DFT results

## Ba4Mn2O7 (Cmce)
r2SCAN results
formation energy from the elements: -2.7 eV per atom